Simulation summary

GGA-PBEsol run on fluorite-type BaBr₂ finished: lowest optical phonon at the zone centre (negative if imaginary) = 98.07 cm⁻¹, mean lattice thermal conductivity at 300 K = 1.945 W/(m K), mean lattice thermal conductivity at 300 K with a single isotope of each element = 1.951 W/(m K)
r2SCAN + SOC run on LiGaCl₄ (P2₁/c), free carriers (electrons) finished: Seebeck coefficient at 900 K (doping 1e+18 per cm³) = -600 μV/K, Seebeck coefficient at 900 K (doping 1e+19 per cm³) = -402 μV/K, Seebeck coefficient at 900 K (doping 1e+20 per cm³) = -213 μV/K, Seebeck coefficient at 900 K (doping 1e+21 per cm³) = -73 μV/K
r²SCAN run on V2W2Mo5 (P-1) finished: states at the Fermi level per eV per atom of its element (V 3d) = 0.56, states at the Fermi level per eV per atom of its element (W 5d) = 0.31, states at the Fermi level per eV per atom of its element (Mo 4d) = 0.36
r2SCAN+rVV10 run on Rb3I2Br (P-3m1) finished: mean Bader charge (Rb) = 0.83 e, mean Bader charge (I) = -0.82 e, mean Bader charge (Br) = -0.85 e
r²SCAN run on RbSn (I4₁/acd) finished: distance to the next valence band = 0.18 eV
PET-MAD-S 1.6 (machine-learned potential) run on stannite Cu₂ZnGeTe₄, +0.75% uniaxial deformation along [100] finished: lowest optical phonon at the zone centre (negative if imaginary) = 59.63 cm⁻¹
r²SCAN run on Ti₁₂NbSn₃ (Pmmm) finished: site moments (Nb) = 0.07 μB
r²SCAN run on ZrTiSi2 (Pmn21) finished: bulk modulus = 151 GPa